Q: What does r2SCAN meta-GGA give for Zr₄Ga₂CN in P-3m1?
A: The states at the Fermi level per eV per atom of its element (Zr 4d) is 0.53, the states at the Fermi level per eV per atom of its element (Ga 4s) is 0.014, the states at the Fermi level per eV per atom of its element (Ga 4p) is 0.15, the states at the Fermi level per eV per atom of its element (C 2p) is 0.032 and the states at the Fermi level per eV per atom of its element (N 2p) is 0.025.